crystal & space group & method & result \\
\hline
GaVC2 & P3m1 & GGA-PBE & volume of the unit cell (Z = 3) 150.6 Å³; volume per atom 12.55 Å³ \\
BaLa$_2$Se$_3$ & #164 & PET-OMat-S (machine-learned potential) & volume of the unit cell (6 atoms) 185.6 Å³ \\